DFT results

[r²SCAN] Sc3CoB7 (Cmcm): 400–700 nm absorption cross section per volume of a sphere in water in the small-particle limit = 12 μm²/μm³, 700–1350 nm absorption cross section per volume of a sphere in water in the small-particle limit = 6.8 μm²/μm³
[r2SCAN with HSE06 band edges] Ti2RhIrAs2 (Pm), substitutional C on the As site, 1b site (0.12, 0.5, 0.88), under growth conditions most favorable to the defect (remark: further charges may be stable): formation energy for E_F in the middle of the band gap = 4.23 eV
[r2SCAN+rVV10] Fr2PuBr6 (P-3m1): electron effective mass = 22.00 m0
[r2SCAN+rVV10] C5H6O2S3Se (P21/c): convex hull distance ΔE_hull = 236 meV atom⁻¹, cohesive energy E_c = 4.31 eV/atom, ρ = 2.23 g/cm³